CuSe$_{3}$Br [Pmna] by r2SCANh, Reuss's bound, as under hydrostatic pressure => bulk elastic modulus 16 GPa
Fe$_{6}$OF$_{11}$ [Cm] by r2SCAN+U => bulk elastic modulus 114 GPa
Zn3In2S6 [P3m1] by r2SCAN+rVV10 => bulk elastic modulus 68 GPa
Sc$_{3}$ZrGaSi$_{2}$Te [Cmcm] by DFT-r2SCAN => bulk elastic modulus 62 GPa
Pd3PtSe8 [R-3] by MACE-MPA-0 (machine-learned potential) => bulk elastic modulus 72 GPa
Sr$_{2}$ZnAsP [Cmc2$_{1}$] by r2SCAN+rVV10 => bulk elastic modulus 51 GPa
K4Sr28Sn11Bi28 [P-4] by r2SCAN+rVV10 => bulk elastic modulus 29 GPa
VO(SeO$_{4}$) [C2/c] by DFT-r2SCAN => bulk elastic modulus 77 GPa
BaFeRuP$_{2}$ [I$\bar{4}$m2] by DFT-r2SCAN => bulk elastic modulus 81 GPa
CaYCuZn [P4mm] by DFT-r2SCAN => bulk elastic modulus 50 GPa
Y$_{2}$MnAl$_{3}$ [R$\bar{3}$m] by DFT-r2SCAN => bulk elastic modulus 79 GPa
TiCrC [P-62m] by DFT-r2SCAN => bulk elastic modulus 254 GPa
GaZr$_{3}$N$_{2}$ [P6$_{3}$/mmc] by DFT-r2SCAN => bulk elastic modulus 181 GPa
Zr$_{4}$N [Cmce] by PET-OMat-S (machine-learned potential) => bulk elastic modulus 113 GPa
Ba$_{3}$GaO [Pm$\bar{3}$m] by PET-OMAD-S (machine-learned potential) => bulk elastic modulus 35 GPa
Ag$_{2}$Mn$_{2}$AlS$_{6}$ [C2/m] by DFT-r2SCAN => bulk elastic modulus 60 GPa
Y$_{6}$In$_{2}$O [Fm$\bar{3}$m] by r2SCAN+rVV10 => bulk elastic modulus 66 GPa
La$_{4}$GeBiS$_{2}$ [P2/m] by r2SCAN+rVV10 => bulk elastic modulus 67 GPa
α-lithium amidoborane (LiBNH$_{5}$) by r2SCAN+rVV10 => bulk elastic modulus 21 GPa
Cd$_{2}$OTe [I$\bar{4}$2d] by r2SCAN+rVV10 => bulk elastic modulus 69 GPa
LiMnN [Pmn2$_{1}$] by DFT (LDA) => bulk elastic modulus 128 GPa
post-perovskite CaPtO$_{3}$ by PET-OMat, Reuss's bound at 300 K, on a structure that the potential relaxed and DFT didn't => bulk elastic modulus 137 GPa
Pd$_{3}$Au$_{2}$Ga$_{2}$ [C2/m] by DFT-PBEsol => bulk elastic modulus 142 GPa
BaOs2O6 [P4/mmm] by DFT-r2SCAN => bulk elastic modulus 213 GPa